r2SCAN run on Cs2InBiI6 (R-3) finished: conventional cell volume (hexagonal axes, Z = 3) = 1482 Å³
BLYP run on cubic Gd2O3 finished: conventional cell volume = 1318 Å³, number of atoms in the cell = 80
r2SCAN run on Ra5Sc4O11 (I4/mmm) finished: conventional cell volume (40 atoms) = 687.2 Å³
PBE+U run on Mn3B2O6 (Pnnm) finished: conventional cell volume (Z = 2) = 238.3 Å³